r2SCAN predicts that YAu8 (I4/mmm, No. 139) has a unit cell volume (Z = 2) of 334.1 Å³ and a volume per atom of 18.56 Å³.

PBE predicts that gallium orthovanadate (GaVO4) (Pmc21, No. 26) has a cell volume V (Z = 2) of 137.6 Å³.

r2SCAN gives KNdSiS4 (P21) a volume of the unit cell of 360.9 Å³, a number of atoms in the cell of 14 and a volume per atom of 25.78 Å³.

PBEsol gives Ba3SrTa4Ir4 (I4mm, No. 107) a conventional cell volume of 622.1 Å³ and a number of formula units Z of 2.

rev-vdW-DF2 gives strontium dichloride (SrCl2) (R-3m, No. 166) a unit cell volume (hexagonal axes, 18 atoms) of 533.1 Å³.

r2SCAN gives MgTa2Rh3 (P4/mmm) a cell volume V (Z = 1) of 92.88 Å³ and a volume per atom of 15.48 Å³.

PBE predicts that KSnF4 (P4/mmm, No. 123) has a cell volume V (6 atoms) of 95.40 Å³.

PET-MAD-S 1.6 (machine-learned potential) predicts that α-Ta2C (P-3m1) has a conventional cell volume of 41.47 Å³ and a number of formula units Z of 1.

r2SCAN predicts that NiP (Cmc21) has a cell volume of 294.0 Å³, a number of formula units Z of 12 and a volume per atom of 12.25 Å³.

r²SCAN+rVV10 gives CH7CuN9 (C2/c) a cell volume (72 atoms) of 640.1 Å³.

PBE gives CdHgTe2 (P-4m2, No. 115) a volume of the conventional unit cell of 146.4 Å³ and a number of formula units Z of 1.

LDA gives WTi2VS8 (Cmm2, No. 35) a conventional cell volume (24 atoms) of 428.7 Å³.

r²SCAN+D4 gives HfSeS (P-3m1, No. 164) a conventional cell volume of 145.4 Å³ and a number of atoms in the cell of 6.

HSE06 predicts that Ba2TiPbO6 (Amm2) has a cell volume (20 atoms) of 288.9 Å³.

SCAN predicts that scandium orthoaluminate (ScAlO3) (I4/mcm, No. 140) has a cell volume (20 atoms) of 186.2 Å³ and a volume per atom of 9.311 Å³.

r2SCAN predicts that Mg2Au3In (P4/mmm, No. 123) has a cell volume V (6 atoms) of 110.5 Å³ and a volume per atom of 18.41 Å³.

r2SCAN predicts that AlBNSb (R3m, No. 160) has a volume of the conventional unit cell (hexagonal axes, Z = 6) of 358.6 Å³ and a volume per atom of 14.94 Å³.

PBEsol predicts that FeMnPtNi (Pmmm, No. 47) has a cell volume of 49.02 Å³ and a number of formula units Z of 1.

r²SCAN+rVV10 predicts that NiAs-type IrSn (P63/mmc) has a unit cell volume of 76.92 Å³ and a number of formula units Z of 2.

PET-MAD-S 1.6 (machine-learned potential) gives TiSiC2 (P3m1, No. 156) a cell volume of 46.85 Å³ and a number of atoms in the cell of 4.

PBEsol gives Y2InS (R-3m, No. 166) a unit cell volume (hexagonal axes) of 289.9 Å³ and a number of atoms in the cell of 12.

r2SCAN predicts that AuBi (P21/m) has a volume of the unit cell of 97.88 Å³ and a number of formula units Z of 2.

r2SCAN predicts that Sc6MgIr5 (Immm, No. 71) has a conventional cell volume (Z = 2) of 410.6 Å³ and a volume per atom of 17.11 Å³.

r2SCAN gives HgTaO3 (P-4n2, No. 118) a cell volume of 605.6 Å³ and a number of formula units Z of 8.